First-principles data

DFT (PBE) gives CoIrNb2 (P4/mmm) a cell volume V (4 atoms) of 60.34 Å³.
r2SCAN+U+rVV10 predicts that Co2O5Sb2 (Pbam) has a cell volume V of 507.6 Å³ and a number of atoms in the cell of 36.
GAM gives Se4Ti5 (I4/m) a cell volume V (18 atoms) of 326.1 Å³.
GFN1-xTB (tight binding) gives O5Ti4 (I4/m) a cell volume V (18 atoms) of 178.8 Å³ and a volume per atom of 9.933 Å³.
r2SCAN meta-GGA predicts that LaO4V (P2_1/c) has a cell volume V (24 atoms) of 333.8 Å³ and a volume per atom of 13.91 Å³.
EAM (force field) gives WMo2 (P-3m1) a cell volume V of 47.40 Å³ and a number of formula units Z of 1.
DFT (PBEsol) predicts that Au4Ba3In2 (C2/m) has a cell volume V of 502.8 Å³, a number of atoms in the cell of 18 and a volume per atom of 27.93 Å³.
DFT (PBEsol) predicts that Au2I4NaTl (I222) has a cell volume V (16 atoms) of 559.6 Å³ and a volume per atom of 34.97 Å³.